Simulation summary

crystal, symmetry, functional, energy per atom referenced to the P63/mmc structure [meV atom⁻¹]
C, R-3m, DFT-LDA, 4.59